Calculated properties

Task: estimate the r²SCAN result for BiF6KPb (space group Imm2, No. 44).
Answer: unit-cell volume (18 atoms) 302.2 Å³

Q: What does AM05 give for SrCaNb2N2O4 (space group I4mm)?
A: The volume of the unit cell (20 atoms) is 273.9 Å³.

Task: estimate the r²SCAN+rVV10 result for H5MgRb3 (space group I4/mcm, No. 140).
Answer: volume of the unit cell (36 atoms) 742.7 Å³ and volume per atom 20.63 Å³

Task: estimate the r²SCAN result for Nd8O19Se9Ti8 (space group P4/mmm, No. 123).
Answer: unit-cell volume 746.2 Å³, number of formula units Z 1 and volume per atom 16.96 Å³

Q: What does GGA-PBEsol give for PtRu2Sc3 (space group P4/mmm, No. 123)?
A: The unit cell volume (6 atoms) is 97.57 Å³.

Q: What does r²SCAN give for In2Ni3PtY2 (space group P3m1, No. 156)?
A: The unit cell volume is 146.2 Å³ and the number of atoms in the cell is 8.

Q: What does r²SCAN+U give for Cr2O8Zr (space group P-3m1, No. 164)?
A: The unit cell volume (11 atoms) is 166.2 Å³.

Q: What does r²SCAN+rVV10 give for AgNbCl6 (space group R3)?
A: The unit cell volume (hexagonal axes) is 601.2 Å³ and the number of atoms in the cell is 24.

Q: What does r²SCAN give for CoFe3Mn2O8 (space group P-1, No. 2)?
A: The volume of the unit cell (14 atoms) is 147.4 Å³ and the volume per atom is 10.53 Å³.

Q: What does PET-MAD-S 1.6 (machine-learned potential) give for AlInN3Y (space group Imm2, No. 44)?
A: The volume of the unit cell (Z = 2) is 142.7 Å³.

Task: estimate the r²SCAN+rVV10 result for Sc2SnTe4 (space group C2/m, No. 12).
Answer: unit cell volume (Z = 2) 445.1 Å³

Q: What does r²SCAN+rVV10 give for HfNbTe6Zr (space group P3m1, No. 156)?
A: The unit-cell volume is 265.1 Å³ and the number of formula units Z is 1.